Computed values

monoclinic As3 In4 P1 [Cm] was studied in r2SCAN, where its volume of the conventional unit cell equals 444.5 Å³ and its number of formula units Z equals 2.

Within r2SCAN, LaScO2S [Amm2] is found to have a volume of the unit cell (Z = 2) of 172.7 Å³.

Within PBEsol, MgO [P63/mmc] is found to have a volume of the conventional unit cell of 71.67 Å³, a number of formula units Z of 2 and a volume per atom of 17.92 Å³.

Within PBEsol, tetragonal Au1 Cu1 Zr1 [I4mm] is found to have a unit-cell volume of 100.0 Å³ and a number of formula units Z of 2.

Within PBE, monoclinic B6 Fe3 Lu4 [C2/m] is found to have a unit cell volume of 337.5 Å³ and a number of formula units Z of 2.

monoclinic Ag2 Cl8 Pb1 Pd1 [P2/m] was studied in r2SCAN+rVV10, where its conventional cell volume (12 atoms) equals 293.5 Å³.

RhInCu2 [Pmm2] was studied in PBEsol, where its unit cell volume (8 atoms) equals 113.7 Å³.

Na7LiTe [P4/nmm] was studied in PBE, where its unit cell volume (Z = 2) equals 611.8 Å³.

tetragonal In2 Mg1 N4 Si1 [I$\bar{4}$2m] was studied in M06-SX, where its volume of the unit cell equals 204.1 Å³ and its number of atoms in the cell equals 16.

Within r2SCAN, orthorhombic Mn4 Ni5 Pd1 [Pmmm] (remark: doubtful: it relaxed to a cell whose proportions differ from the given one's by over 8%) is found to have a unit-cell volume of 124.7 Å³ and a number of formula units Z of 1.

cubic Bi1 Pm1 Rh4 [F$\bar{4}$3m] was studied in r2SCAN, where its unit cell volume equals 429.8 Å³ and its number of formula units Z equals 4.

BaLaTe2 [R-3m] was studied in r2SCAN, where its volume of the unit cell (hexagonal axes) equals 460.2 Å³, its number of formula units Z equals 3 and its volume per atom equals 38.35 Å³.

CsK2BiF6 [R3] was studied in r2SCAN, where its conventional cell volume (hexagonal axes) equals 651.2 Å³ and its number of atoms in the cell equals 30.

tetragonal Ge2 Ru2 Th1 [I4/mmm] was studied in PET-OMat-S (machine-learned potential), where its conventional cell volume equals 185.0 Å³ and its number of atoms in the cell equals 10.

Within r2SCAN, monoclinic Mg1 O6 Si2 Zn1 [C2/c] is found to have a cell volume (40 atoms) of 434.8 Å³ and a volume per atom of 10.87 Å³.

Within r2SCAN, rhombohedral C32 Co8 Ga1 Li7 O32 [R3m] is found to have a volume of the conventional unit cell (hexagonal axes, 240 atoms) of 4164 Å³.